First-principles data

r2SCAN gives SrSO4 (P21/c) an electron effective mass along the b axis of 0.48 m₀, an electron effective mass at 15° from the a axis of 0.49 m₀ and an electron effective mass in a direction tilted 15 degrees from the perpendicular to the ab plane of 0.51 m₀. r2SCAN+rVV10 predicts that C₂₀H₁₈S₂ (Cmc2₁) has a ⟨q_Bader⟩(C) of -0.06 e, a ⟨q_Bader⟩(H) of 0.06 e and a ⟨q_Bader⟩(S) of 0.08 e. r2SCAN gives MnGeSb₂O₈ (Cmmm) (remark: not the ground state) a net magnetization of 0.41 μB/atom. r2SCAN-L gives blue gold (AuIn₂) a heat of formation of -0.25 eV per atom. In the lab, it shows a formation enthalpy of -18 kcal/mol (298.15 K). r2SCAN+rVV10 gives a random alloy of AlAs₀.₃₆₄Sb₀.₆₃₆ (F4̄3m) a mean nearest-neighbor Al–Sb bond distance of 2.65 angstrom and a mean nearest-neighbor Al–As bond distance of 2.49 angstrom. r2SCAN gives V₄Si₂N (Pbam) a Bader volume averaged over V sites of 10.2 Å³, a Bader volume averaged over Si sites of 16.9 Å³ and a Bader volume averaged over N sites of 9.6 Å³. a dielectric-dependent hybrid+SOC gives the PbZrO₃/SrTi₀.₂₅Sn₀.₇₅O₃ heterojunction, strained to SrHfO₃ (001) a band offset VBM(PbZrO₃) − VBM(SrSn₀.₇₅Ti₀.₂₅O₃) of 1.157 eV, a calculated band gap Eg of PbZrO₃ of 3.520 eV and a calculated band gap Eg of SrTi0.25Sn0.75O3 of 4.848 eV. r2SCAN+rVV10 predicts that amorphous Ta64Si30Te6 oxide (remark: a learned potential made the glass) has a Cahill-Pohl minimum thermal conductivity at 300 K of 0.76 W/(m·K), a Cahill-Pohl minimum thermal conductivity at high temperature of 0.82 W/(m·K), a longitudinal wave velocity of 4.03 km/s and a shear wave velocity of 2.34 km/s. HSE06 gives Ti on Hf's site next to interstitial Li in monoclinic HfO2 (P21/c) (remark: shallow levels aren't counted) a maximum stable defect charge q of 2 e and a lowest stable net charge of -1 e. PBEsol predicts that tin selenide (SnSe) (P6₃/mmc) has a density of 6.189 g/cm^3, a ⟨dNN⟩ of 2.993 angstrom, an a of 4.041 angstrom, a unit cell dimension c of 7.502 angstrom and a shortest interatomic distance involving Sn of 2.993 angstrom. Experiment gives SnSe (Pnma) a density of 6.179 g/cm³. r2SCAN with HSE06 band edges gives F on O's site in Ca11Al14O32 (C2) (site 4c at 0.22 0.3 0.63, in the growth that favours it most) a defect formation energy of the +1 charge state for EF at the valence band edge of -3.58 eV and a defect formation energy of the -1 charge state for EF at the valence band edge of 5.85 eV. r2SCAN+rVV10 predicts that sodium indium sulfide (Na₃InS₃) (C2/c) has a hole effective mass perpendicular to the bc plane of 1.4 m₀, a mh* along c of 3.5 m₀ and a hole effective mass along [010] of 5.1 m₀. r2SCAN shifted to the HSE06 gap predicts that Ag₂Si₂O₅ (Pbcn) has a refractive index at 589 nm for light polarized along a of 1.77, a refractive index for 589 nm light polarised parallel to the b-axis of 1.81 and a refractive index nc at 589 nm of 1.75. r2SCAN gives intermetallic MnPd₃Al₄ (P4/mmm) (remark: metallic, and in good metals electrons carry most of the heat) a Pugh's ductility index (B/G) of 2.39, a longitudinal acoustic velocity of 5.61 km/s, a S-wave velocity VS of 2.91 km/s, a Debye-averaged speed of sound of 3.25 km/s, a Debye temperature of 400 K and a lower limit of lattice thermal conductivity of 1.1 W/(m·K). r2SCAN gives the (112̄0) face of intermetallic NbAuAl (P6₃/mmc) (8.8 Å film) a γ_surf of 1.71 J m⁻². r2SCAN+SOC predicts that electrons in RbAu(SO4)2 (P-1) (remark: The electrons are so heavy that they may hop rather than move in bands, which the calculation assumes) has a Seebeck coefficient α for a doping density of 1e+18/cm³ at 900 K of -808 μV/K, a Seebeck coefficient α for a doping density of 1e+19/cm³ at 900 K of -609 μV/K, a Seebeck coefficient α for a doping density of 1e+20/cm³ at 900 K of -410 μV/K and a Seebeck coefficient α for a doping density of 1e+21/cm³ at 900 K of -205 μV/K.